Task: estimate the PBEsol result for MgZn3Se4 (R3m).
Answer: cell volume V (hexagonal axes, 24 atoms) 558.0 Å³